Computed values

[r2SCAN] La₆InSb (P4/mmm): partial DOS of La 5d states at E_F per eV and La atom = 1.23, partial DOS of La 4f states at E_F per eV and La atom = 0.14, partial DOS of In 5s states at E_F per eV and In atom = 0.016, partial DOS of In 5p states at E_F per eV and In atom = 0.40, partial DOS of Sb 5s states at E_F per eV and Sb atom = 0.012, partial DOS of Sb 5p states at E_F per eV and Sb atom = 0.19
[r²SCAN shifted to the HSE06 gap] Na₂SO₃ (P3̄): ordinary index n_o at 589 nm (E ⊥ c) = 1.65, index of refraction for c-polarized light (589 nm) = 1.56 [experiment: refractive index 1.565 (at 589 nm, in the basal plane, 298 K), refractive index 1.515 (at 589 nm, along c, 298 K)]
[r2SCAN] Hf₄IrPt₃ (Pmm2): ρλ along the worst axis = 18.2 ×10⁻¹⁶ Ω m²
[r²SCAN with spin–orbit coupling] rock-salt LaP (Fm-3m) (remark: The undoped crystal's own electrons and holes change the coefficient by 10 μV/K or more up to 10¹⁹ per cm³ at 300 K, up to 10²⁰ at 600 K and up to 10²⁰ at 900 K, and the second set's often at heavier doping and lower temperature too. Those values, of which some even have their sign reversed, hang on the gap, and on giving electrons and holes the same relaxation time. r2SCAN usually makes a gap too narrow. HSE06 gives these bands a gap of 0.07 eV): S_undoped(300 K) with DOS scattering = -140 uV/K, S_undoped(600 K) with DOS scattering = -110 uV/K, S_undoped(900 K) with DOS scattering = -98 uV/K
[r2SCAN] Y2IrP (Amm2): R(450 nm) = 49 %, R(550 nm) = 51 %, R(633 nm) = 45 %, R(650 nm) = 44 %
[r2SCAN] zeta-Nb₂O₅: mean Bader atomic volume of niobium = 9.2 Å3, mean Bader atomic volume of oxygen = 13.2 Å3
[PBEsol] BaPt₄Si₄(1 0 0) slab (I4/m), slab thickness = 4.2 Å: surface formation energy = 1.26 J/m^2
[r²SCAN+rVV10] tetragonal AgInS₂ (101) on a tetragonal ZnSiAs₂ (101) substrate, fit 2 (remark: this method missed its lab check): E_v(AgInS₂) - E_v(ZnSiAs₂) = -0.16 eV, E_c(AgInS₂) - E_c(ZnSiAs₂) = -0.69 eV
[r2SCAN] Sr₄MgSi₂N₆ (Fddd): incompressibility = 94 GPa
[r²SCAN+rVV10] BaCuSb3 (Cmcm): bare Drude plasma energy = 5.18 eV, smallest principal Drude plasma energy ħω_p = 1.42 eV, energy of the lowest-lying plasmon = 12.82 eV, −ε_1/ε_2 at 633 nm = 0.16, solar absorptivity of the opaque material = 41 %
[PBEsol] VMo₂CrO₆ (R3), at a pressure of 6 GPa: average volume per atom = 9.4 Å³ per atom
[PET-OMat-S (machine-learned potential)] Ti₂PdNi₃Al₂ (P4̄m2), [001], [100] shear strain component = +4.5%: frequency of the lowest Γ-point optical mode (negative values denote imaginary frequencies) = 74.11 cm^-1
[r2SCAN] Ba3Au2Zn2As4 (P-3m1), Mg substituting for Au, 1 in 6: a-axis lattice constant = 4.491 Å, c = 16.68 Å, mean distance between the dopant and its 3 nearest neighbours = 2.562 Å, lattice volume change on a per-atom basis = 0.638 %
[r2SCAN] BaGa₂O₄(1 3 0) slab (Cmc2₁), terminated by O (out of GaO), with Ga (out of GaO) and Ba beneath: surface formation energy = 1.25 J/m^2
[PBEsol] MgPd8 (I4/mmm), (100) surface, 8.2 Å film: surface formation energy = 2.02 J/m^2
[PBEsol] LaRuRhP₂ (I4̄m2): incompressibility = 126 GPa
[HSE06 with spin–orbit coupling] Na₂Mg₂RuH₈ (Pbam), electrons as charge carriers: Seebeck coefficient at 600 K and a carrier concentration of 1e+18 cm⁻³ = -657 uV/K, Seebeck coefficient at 600 K and a carrier concentration of 1e+19 cm⁻³ = -459 uV/K, Seebeck coefficient at 600 K and a carrier concentration of 1e+20 cm⁻³ = -262 uV/K, Seebeck coefficient at 600 K and a carrier concentration of 1e+21 cm⁻³ = -89 uV/K
[r²SCAN+D3(BJ)-ATM] 4H-GaSe, Bi substitutional on Se (site 3 of 4), 1 out of 24: calculated energy of the lowest unoccupied state relative to the highest occupied state = 0.000 eV
[r²SCAN+rVV10 with HSE06 band edges] rhombohedral RbHoO₂ (101̄4) on a rhombohedral Al₂O₃ (112̄3) substrate (remark: 4f levels left out): E_v(RbHoO₂) - E_v(Al₂O₃) = 0.530 eV, E_c(RbHoO₂) - E_c(Al₂O₃) = -2.60 eV
[r2SCAN] Sr₂Se₃ (P1̄): electron band mass = 0.33 m_0
[r2SCAN] Sc₂Pt₃Ge₂ (Pbam): ρλ along the worst axis = 78.4 ×10⁻¹⁶ Ω m²
[HSE12s] Cs₂LiYI₆ (Fm3̄m): calculated lowest direct band-gap energy E_dir = 4.066 eV
[r2SCAN] Sr₂Rh₂As (C2/c): real part of the dielectric function at 633 nm = 0.95, imaginary permittivity ε″ at 633 nm = 17
[r2SCAN] La₂Rh₄P₃ (I4̄m2): ΔE_f = -1.24 eV atom⁻¹